DFT results

Ir₂Sc₄Si(0001) (R-3m) (14.6 Å film) was studied in r²SCAN+SOC, where its work function equals 2.62 eV.
C₁₅H₁₄FeO₄ (Cc) was studied in r²SCAN+rVV10, where its hole mass (at 3° from a) equals 33 m_e.
Cr₄GaCuSe₈ (F-43m) (at 300 K) was studied in DFT-r2SCAN, where its median free path (heat carriers) equals 110 nm, its median speed (heat carriers) equals 2.4 km/s and its median lifetime (heat carriers) equals 34 ps.
Within DFT-r2SCAN, AgCu₄Sm (F-43m) (remark: metallic, and in good metals electrons carry most of the heat) is found to have a bulk over shear modulus of 2.95, a longitudinal sound speed of 4.24 km/s, a transverse sound speed of 2.05 km/s, a mean sound speed of 2.30 km/s, a Debye temperature of 277 K and a minimum lattice thermal conductivity of 0.76 W/(m K).